In the lab, RuS2 (Pa-3) shows a = 5.58 Å (pyrite). When pyrite-type RuS2 (Pa-3) is calculated with r2SCAN, the lattice parameter along the a axis is 5.630 Å.
We ran PET-MAD-S 1.6 (machine-learned potential) on ordered Sr0.5Ca0.5Cl (#166) (remark: doubtful: it relaxed to a cell whose proportions differ from the given one's by over 8%) and found that its elastic stiffness constant C44 is 10.07 GPa, its Poisson's ratio (Voigt–Reuss–Hill average) is 0.338, its vL (polycrystal) is 4.017 km/s, its transverse acoustic velocity vT in polycrystalline form is 1.989 km/s and its ΘD (elastic) is 200.8 K.
We ran r²SCAN+rVV10 on MnSnTe4 (P2/m) and found that its minimum manganese–tellurium bond distance d_min is 2.73 Å and its minimum tin–tellurium bond distance d_min is 2.93 Å.
When ordered Mg0.25Zn0.75F2 (#71) is calculated with PBEsol, the modulus of rigidity (Hill average) is 38.87 GPa, the Young's modulus (Voigt–Reuss–Hill average) is 104.1 GPa, the Poisson's ratio (Voigt–Reuss–Hill average) is 0.338, the vL (polycrystal) is 5.947 km/s and the transverse acoustic velocity vT in polycrystalline form is 2.939 km/s.
We ran r2SCAN on Ba3LaCuAs4 (#8) and found that its cell volume per atom is 30.5 Å³ per atom.
When Sr7CaMn3Ti5O24 (#8) is calculated with r²SCAN+U, the cell volume per atom is 11.5 Å³ per atom.
We ran r2SCAN on a Sn_In center in AgZnIn (#156) (1 in every 9 substituted) (remark: doubtful: the cells may differ in a second way, such as a distortion that only some of them made, so their differences needn't come from the stated change) and found that its avg. dopant–NN distance (12 neighbors) is 3.103 Å.
When KNaCdO2 (C2/c) is calculated with r2SCAN, the Bader partial charge averaged over K sites is 0.81 e, the Bader partial charge averaged over Na sites is 0.85 e, the Bader partial charge averaged over Cd sites is 1.05 e and the Bader partial charge averaged over O sites is -1.35 e.
We ran r²SCAN+rVV10 on Fr2YbAgCl6 (#225) and found that its Bader partial charge averaged over Fr sites is 0.89 e, its Bader partial charge averaged over Ag sites is 0.70 e, its Bader partial charge averaged over Yb sites is 2.00 e and its Bader partial charge averaged over Cl sites is -0.75 e.
We ran r2SCAN on chromium monotelluride (CrTe) (#194) and found that its G is 29 GPa and its Young's modulus of elasticity is 75 GPa.
We ran r2SCAN on Ti3H2Se3 (#189) and found that its formation energy is -0.94 eV/atom.
We ran band alignment in G0W0 (on r²SCAN's bands) on a (010) slab of gallium arsenate (GaAsO4) (#14) and found that its surface IP (G0W0) is 9.97 eV and its electron affinity χ of the lowest-energy surface from G_0W_0 is 4.34 eV.
When gallium(III) sulfide (Ga2S3) (#8) (for T = 300 K) is calculated with r²SCAN+rVV10, the median speed of heat-carrying phonons along the lowest-κ direction is 1.5 km/s and the κ-weighted median phonon lifetime for transport along the least conductive direction is 50 ps.
When zinc silicate (Zn2SiO4) (#121) is calculated with r²SCAN shifted to the HSE06 gap, the lowest photon energy with direct absorption coefficient α_dir ≥ 1 μm⁻¹ is 5.24 eV, the calculated offset of the absorption onset above the band gap is 0.62 eV, the lowest photon energy with direct absorption coefficient α_dir ≥ 10 μm⁻¹ is 5.93 eV, the direct-transition absorption coefficient α(589 nm) is 0.00 per μm and the ideal solar cell efficiency η (thickness L = 0.5 μm, direct absorption) is 0.0 %.
Experimentally, Cu2FeSnS4 (stannite, I-42m) has a density of 4.4 g/cm³. When CFTS (Cu2FeSnS4) (#42) is calculated with PBEsol, the calculated density is 4.691 g/cm3, the average distance from each atom to its closest neighbor is 2.279 Å, the lattice parameter along the a axis is 7.600 Å, the cell parameter along the b axis is 7.608 Å, the unit-cell edge length c is 10.53 Å and the mean Fe-site bond distance (CN = 4) is 2.243 Å.
We ran r2SCAN on K2Sn2O3 (#199) and found that its elastic stiffness constant C11 is 48.4 GPa, its elastic stiffness constant C12 is 15.5 GPa and its elastic stiffness constant C44 is 20.7 GPa.